Computed values

compound; symmetry; functional; remark; result
H6HfLi2O6; R-3, rhombohedral; r²SCAN+rVV10; -; volume of the unit cell (hexagonal axes, 45 atoms) 356.8 Å³
3R-CuInO2; -; r2SCAN; -; "volume of the unit cell (hexagonal axes) 165.1 Å³; number of formula units Z 3"
Bi2CaO6Ti; R3, rhombohedral; r2SCAN; -; "volume of the unit cell (hexagonal axes) 422.6 Å³; number of atoms in the cell 30"
BeZnS2; Cm; PBEsol; -; "volume of the unit cell 133.5 Å³; number of formula units Z 2; volume per atom 16.69 Å³"
HfMo4Sc; F-43m, cubic; r2SCAN; -; volume of the unit cell (Z = 4) 431.5 Å³
Li4Ta3W3; Amm2, orthorhombic; r²SCAN+D3(BJ); -; "volume of the unit cell 323.8 Å³; number of atoms in the cell 20"
Zr4GaSiC2; P-6m2; PBEsol; -; "volume of the unit cell 129.7 Å³; number of formula units Z 1"
N11Na2Nb5Ti4; P-6m2, hexagonal; r2SCAN; -; volume of the unit cell (22 atoms) 233.0 Å³
ordered Ga0.5Al0.5Sb; P3m1, trigonal; revPBE; -; "volume of the unit cell 124.4 Å³; number of atoms in the cell 4"
InLiTe2; P3m1, trigonal; PW91; -; "volume of the unit cell (4 atoms) 135.7 Å³; volume per atom 33.94 Å³"
MgS; P4_2/mnm, tetragonal; r2SCAN; -; "volume of the unit cell 189.2 Å³; number of atoms in the cell 8"
Al12MoWZr2; Pmmm, orthorhombic; MACE-MPA-0 (machine-learned potential); -; "volume of the unit cell 253.5 Å³; number of formula units Z 1"
COTi4; I-4m2, tetragonal; r2SCAN; -; volume of the unit cell (Z = 2) 154.4 Å³
CdSe; I-43m; Stillinger-Weber (force field); -; volume of the unit cell (Z = 8) 646.8 Å³
As6GaIn6P; R3m, rhombohedral; PET-OMat-S (machine-learned potential); -; "volume of the unit cell (hexagonal axes, Z = 3) 1193 Å³; volume per atom 28.40 Å³"
CdLi2S4Sn; I-42m, tetragonal; HSE06; -; volume of the unit cell (Z = 2) 363.4 Å³
C5Hf2Si3; Imm2, orthorhombic; PET-OMat-S (machine-learned potential); -; "volume of the unit cell (20 atoms) 227.7 Å³; volume per atom 11.38 Å³"
SrHg3B4O10; P1; r2SCAN; -; "volume of the unit cell 248.2 Å³; number of atoms in the cell 18; volume per atom 13.79 Å³"
DyI6Tb; C2, monoclinic; r²SCAN+rVV10; -; "volume of the unit cell (16 atoms) 680.3 Å³; volume per atom 42.52 Å³"
CrCm2SbO7; Imma, orthorhombic; r²SCAN+U; -; "volume of the unit cell 560.6 Å³; number of atoms in the cell 44"
Ge2STe; Cm; PBE; -; "volume of the unit cell 202.0 Å³; number of formula units Z 2"
LiNa3O2; Ibam, orthorhombic; PBE; -; "volume of the unit cell 365.9 Å³; number of formula units Z 4"
MnO3V; Cmcm, orthorhombic; r2SCAN; -; "volume of the unit cell (Z = 12) 622.2 Å³; volume per atom 10.37 Å³"
C2Sc; P6/mmm, hexagonal; PET-OMAD-S (machine-learned potential); doubtful: it relaxed to a cell whose proportions differ from the given one's by over 8%; "volume of the unit cell 24.85 Å³; number of formula units Z 1"
Nd3CoGe2; Pnma; PBE; -; "volume of the unit cell (24 atoms) 586.3 Å³; volume per atom 24.43 Å³"
AgO2Rb5Te; P4/mmm, tetragonal; r2SCAN; -; "volume of the unit cell 308.1 Å³; number of atoms in the cell 9"
Mo4W5; P-3m1, trigonal; r2SCAN; -; volume of the unit cell (Z = 1) 142.0 Å³
CeNPb; P4/nmm, tetragonal; r2SCAN; -; "volume of the unit cell 135.8 Å³; number of formula units Z 2"
TlAlPAs; P3m1; PBEsol; -; "volume of the unit cell 99.12 Å³; number of atoms in the cell 4"
Mo4Cu3Pt; Cmm2; PBEsol; -; volume of the unit cell (Z = 2) 220.6 Å³
Al2CoRu; I4mm, tetragonal; PBEsol; -; "volume of the unit cell 393.2 Å³; number of formula units Z 8; volume per atom 12.29 Å³"
NiW; Pmm2, orthorhombic; PBEsol; -; volume of the unit cell (6 atoms) 78.61 Å³